DFT results

| Crystal | Space group | Theory | Result |
|---|---|---|---|
| ZrSb | P213 | r²SCAN | volume of the conventional unit cell 182.6 Å³; number of formula units Z 4 |
| monoclinic Ni<sub>2</sub>FeTe<sub>6</sub> | C2/m, monoclinic | r2SCAN+rVV10 | volume of the conventional unit cell (Z = 2) 414.7 Å³; volume per atom 23.04 Å³ |
| YNiC2 | Amm2 | PET-OMat-S (machine-learned potential) | cell volume 97.49 Å³; number of atoms in the cell 8; volume per atom 12.19 Å³ |
| hexagonal CsBaAu<sub>4</sub> | P6/mmm, hexagonal | r²SCAN | cell volume V (6 atoms) 185.8 Å³ |
| Cu2OF2 | Fddd | r2SCAN+U | unit cell volume 580.8 Å³; number of formula units Z 8 |
| orthorhombic Fe<sub>5</sub>Co<sub>3</sub> | Cmmm, orthorhombic | MEAM (force field) | volume of the conventional unit cell 183.7 Å³; number of atoms in the cell 16 |
| orthorhombic AgSbSe<sub>3</sub> | Cmcm, orthorhombic | GGA-PBEsol | volume of the conventional unit cell (Z = 4) 475.7 Å³ |
| tetragonal NbMn<sub>6</sub>Al<sub>6</sub>Si<sub>8</sub> | I4mm, tetragonal | r²SCAN | unit-cell volume (42 atoms) 519.5 Å³; volume per atom 12.37 Å³ |
| Al3AsSeS2 | Cm | rev-vdW-DF2 | volume of the unit cell (14 atoms) 290.6 Å³; volume per atom 20.76 Å³ |
| rhombohedral Mn<sub>3</sub>NiSi<sub>4</sub> | R3, rhombohedral | GGA-PBEsol | cell volume V (hexagonal axes, Z = 3) 265.6 Å³; volume per atom 11.07 Å³ |
| orthorhombic Fe<sub>2</sub>Pd<sub>6</sub>Sb | Fmmm, orthorhombic | r²SCAN | cell volume 546.8 Å³; number of formula units Z 4 |
| tetragonal K<sub>2</sub>Cu<sub>2</sub>SiC<sub>3</sub> | I4mm, tetragonal | PET-OMAD-S (machine-learned potential) | conventional cell volume 399.8 Å³; number of formula units Z 2; volume per atom 24.99 Å³ |
| tetragonal Ti<sub>5</sub>Ag<sub>3</sub> | P4/mmm, tetragonal | r²SCAN | conventional cell volume (8 atoms) 136.8 Å³; volume per atom 17.10 Å³ |
| orthorhombic SnGe<sub>3</sub>O<sub>8</sub> | Cmmm, orthorhombic | PET-OMAD-S (machine-learned potential) | cell volume V 242.2 Å³; number of formula units Z 2 |
| orthorhombic HgIBr | Pmmn, orthorhombic | r2SCAN+D4 | unit cell volume 223.0 Å³; number of formula units Z 2; volume per atom 37.16 Å³ |
| hexagonal RaMnH<sub>9</sub> | P6<sub>3</sub>/mmc, hexagonal | r²SCAN | unit cell volume 220.0 Å³; number of formula units Z 2 |